First-principles data

BaGeLi$_2$Te$_4$ in I$\bar{4}$2m by r2SCAN meta-GGA -> shear modulus μ 14 GPa, Young's modulus (Y) 36 GPa
La2Ni4GeAs3 in P-4m2 by r2SCAN meta-GGA -> shear modulus μ 58.0 GPa, Young's modulus (Y) 150 GPa, Poisson's ratio 0.30, volumetric mass density 7.93 g cm⁻³, bulk modulus (K) 124 GPa, universal anisotropic index 0.15